DFT results

formula, symmetry, functional, remark, result
BiGaZrO5, I4/mmm, r2SCAN+rVV10, -, unit cell volume (32 atoms) 475.5 Å³
orthorhombic Ac₂MgSb₄, Pccm, r2SCAN+rVV10, -, unit cell volume (Z = 2) 457.4 Å³
orthorhombic BaLaIn₂, Pmma, r2SCAN meta-GGA, -, unit cell volume 271.4 Å³; number of atoms in the cell 8
trigonal SnGeSiO₆, P312, r2SCAN+D3(BJ)-ATM, -, unit cell volume 85.92 Å³; number of atoms in the cell 9
hexagonal LaNiZn, P-62m, r2SCAN meta-GGA, -, unit cell volume (9 atoms) 177.6 Å³; volume per atom 19.73 Å³
trigonal Al₂VTe₄, P-3m1, r2SCAN+rVV10, -, unit cell volume (7 atoms) 209.6 Å³
hexagonal Mn₅Si₃, -, vdW-DF-C09, doubtful, unit cell volume (16 atoms) 176.8 Å³
tetragonal NdPtAl₃, I4mm, r2SCAN+rVV10, -, unit cell volume (10 atoms) 196.5 Å³
rhombohedral MgCd₂Sn₂Te₅, R-3m, mBEEF, -, "unit cell volume (hexagonal axes, 30 atoms) 871.9 Å³"
hexagonal ThMn₂Co₃, P6/mmm, r2SCAN meta-GGA, -, unit cell volume (6 atoms) 91.02 Å³; volume per atom 15.17 Å³
Os2SnB, Pmmn, r2SCAN meta-GGA, -, unit cell volume (8 atoms) 114.2 Å³
orthorhombic K₂TeSe₃, Pnma, r2SCAN+rVV10, -, unit cell volume 815.3 Å³; number of formula units Z 4